Calculated properties

TiCrRu5Ir in Amm2, #38; PET-OMat-S (machine-learned potential); cell volume (Z = 2): 222.6 Å³; volume per atom: 13.91 Å³
ordered Ba2Si0.5Ge0.5 in R-3m, #166; PET-OMAD-S (machine-learned potential); cell volume (hexagonal axes, 18 atoms): 737.9 Å³
BeZn2CdSeTe3 in Pm, #6; r²SCAN+D3(BJ); cell volume (8 atoms): 213.0 Å³; volume per atom: 26.63 Å³
In4As3Sb in Pmm2, #25; GFN1-xTB (tight binding); cell volume: 237.2 Å³; number of formula units Z: 1; volume per atom: 29.65 Å³
Co3ZnAl2 in P4/mmm, #123; HSE12; cell volume (Z = 1): 66.95 Å³
zinc-blende FeN in F-43m; DFT-PBE (remark: doubtful); cell volume (Z = 4): 76.77 Å³
Ca3Cu7MgZn in R3m; DFT-r2SCAN; cell volume (hexagonal axes): 606.0 Å³; number of atoms in the cell: 36
SrPdBi2O6 in R3; BEEF-vdW; cell volume (hexagonal axes): 472.1 Å³; number of atoms in the cell: 30; volume per atom: 15.74 Å³
La6Te4SO in C2/m, #12; DFT-HSE06; cell volume: 695.4 Å³; number of formula units Z: 2; volume per atom: 28.97 Å³
RbInVCl6 in P-31c, #163; r²SCAN+U+rVV10; cell volume (18 atoms): 528.5 Å³
AlInSi2O7 in C2, #5; DFT-PBEsol; cell volume (Z = 2): 235.8 Å³; volume per atom: 10.72 Å³
V2WSi2 in P4/mbm, #127; DFT-r2SCAN; cell volume (Z = 2): 133.6 Å³
Fr2Cs2CuBr3 in Cmmm, #65; r²SCAN+D3(BJ); cell volume (16 atoms): 787.9 Å³
diplatinum silicide (Pt2Si) in P63/mmc, #194; DFT-PBE; cell volume: 91.16 Å³; number of formula units Z: 2
lanthanum tantalate (LaTaO4) in C2/c, #15; DFT-r2SCAN; cell volume (48 atoms): 662.4 Å³; volume per atom: 13.80 Å³
Mg3ZnSeTe3 in P3m1, #156; DFT-PBEsol; cell volume: 240.9 Å³; number of formula units Z: 1
CoV in Pm-3m; DFT-HSE06; cell volume (2 atoms): 24.54 Å³
MnFeSb in P4/nmm, #129; DFT-PBE; cell volume: 97.03 Å³; number of formula units Z: 2; volume per atom: 16.17 Å³
RbCoS2 in R-3m, #166; r²SCAN+rVV10; cell volume (hexagonal axes): 229.0 Å³; number of atoms in the cell: 12
SnCdZnSe3 in Imm2, #44; PBEsol+D3(BJ); cell volume: 333.1 Å³; number of formula units Z: 2
KInC2O6 in R-3, #148; r²SCAN+D3(BJ)-ATM; cell volume (hexagonal axes): 391.5 Å³; number of atoms in the cell: 30; volume per atom: 13.05 Å³
Ba4As2BrCl in P2/m, #10; r²SCAN+rVV10; cell volume: 296.2 Å³; number of formula units Z: 1
orthorhombic Ti3Sn; DFT-r2SCAN; cell volume: 289.0 Å³; number of atoms in the cell: 16
orthorhombic calcium titanate in Pnma, #62; rigid-ion Morse (force field); cell volume: 224.7 Å³; number of formula units Z: 4